Compound; Space group; Functional; Result
Co; I4/mmm; AM05; "cell volume V 20.97 Å³; number of atoms in the cell 2; volume per atom 10.48 Å³"
ternary skutterudite Ge3Ir2Se3; R-3; DFT-r2SCAN; "conventional cell volume (hexagonal axes) 1915 Å³; number of formula units Z 12"